First-principles data

## AlCo$_2$ [Fd$\bar{3}$m]
HSE06 results
density of states within about 0.4 eV of the Fermi level: 0.251 states/eV per atom
spin polarisation near the Fermi level: 15.69 %
largest spin moment on one atom: 1.826 μB

## Gd4SnPTe2 [Imma], C2/m order with 62% unlike pairs
PBEsol results
remark: doubtful
density of states within about 0.4 eV of the Fermi level: 1.901 states/eV per atom

## Au$_2$AgSn [P4/mmm]
PBEsol results
density of states within about 0.4 eV of the Fermi level: 0.289 states/eV per atom

## RhInO$_4$ [P2$_1$/c]
PBEsol results
density of states within about 0.4 eV of the Fermi level: 0.646 states/eV per atom

## PtCoO$_2$ delafossite, lutetium substituting for platinum ($\mathrm{Lu_{Pt}}$), 1 of 7 replaced
vdW-DF-cx results
density of states within about 0.4 eV of the Fermi level: 0.303 states/eV per atom

## LaAgZn$_2$ [Fm$\bar{3}$m], neutral lanthanum monovacancy ($\mathrm{V_{La}}$), 32 atoms per supercell
LDA results
density of states within about 0.4 eV of the Fermi level: 0.560 states/eV per atom

## Cu$_4$TiSiSe$_2$Te$_4$ [Cm]
TASK results
density of states within about 0.4 eV of the Fermi level: 0.441 states/eV per atom

## HgSb$_2$ [P$\bar{3}$m1]
r²SCAN results
density of states within about 0.4 eV of the Fermi level: 0.298 states/eV per atom

## Sc4Ru3Pd [P4/mmm], neutral Pd vacancy, 32-atom cell
r²SCAN results
density of states within about 0.4 eV of the Fermi level: 0.557 states/eV per atom

## Zr$_4$S$_4$Se$_3$Te [P3m1]
mBEEF results
density of states within about 0.4 eV of the Fermi level: 0.226 states/eV per atom

## NbRh$_2$Zn [I4/mmm]
r2SCAN+SOC results
density of states within about 0.4 eV of the Fermi level: 0.356 states/eV per atom

## Pt5Pd [P4/mmm], Cd substituting for Pd, 1 in 4
HSE06 results
density of states within about 0.4 eV of the Fermi level: 1.083 states/eV per atom